Computed values

Q: What does DFT-r2SCAN give for Al8Ir2Si (C2/m)?
A: The N(EF) including spin-orbit coupling is 0.21 per eV per atom and the cohesion energy calculated with SO coupling is 4.68 eV per atom.

Q: What does DFT-r2SCAN give for Ni6MnHf (P4/mmm)?
A: The N(EF) including spin-orbit coupling is 0.56 per eV per atom and the cohesion energy calculated with SO coupling is 4.89 eV per atom.